Simulation summary

chalcopyrite AgInTe2
functional: r2SCAN meta-GGA
formation enthalpy: -0.38 eV per atom
expt.: formation enthalpy -123 kJ/mol, or -0.3187 eV/atom

NaTaAs2 (space group R-3m, #166)
functional: DFT (PBEsol)
remark: doubtful: it relaxed to a cell whose proportions differ from the given one's by over 8%
density of states within about 0.2 eV of the Fermi energy: 0.448 states/eV per atom
mean magnitude of the group velocity on the Fermi surface: 3.950 10⁵ m/s

cubic K3Bi (space group Fm-3m, #225)
functional: DFT (PBEsol)
νH: 0.277

Al2InN3 (space group P-3m1, #164)
functional: DFT (PBEsol)
lowest optical phonon frequency at Γ (imaginary shown as negative): 154.8 cm^-1
ε∞ (isotropic average): 6.583
average κL at 300 K: 14.35 W m⁻¹ K⁻¹
κph(300 K) perpendicular to the c axis: 15.26 W m⁻¹ K⁻¹
c-axis lattice thermal conductivity at 300 K: 12.52 W m⁻¹ K⁻¹
Tr(κL)/3 at 300 K with zero isotopic mass variance: 14.36 W m⁻¹ K⁻¹